At the r2SCAN+rVV10 level, tetragonal KMgAs(001) [P4/nmm, No. 129] shows a surface electron affinity χ from a semilocal functional of 0.31 eV and a surface ionisation potential from a semi-local functional of 2.14 eV.

According to r2SCAN+rVV10, zinc-blende InAs(110) has a surface electron affinity χ from a semilocal functional of 4.75 eV and a surface ionisation potential from a semi-local functional of 5.03 eV. Measurements on the (110) surface of InAs (F-43m) find a surface electron affinity of 4.9 eV (single crystal, (110) face, photoelectric threshold minus gap) and a surface ionisation energy of 5.31 eV (single crystal, (110) face, 2.5e+15 carriers per cm³, 300 K, photoelectric emission).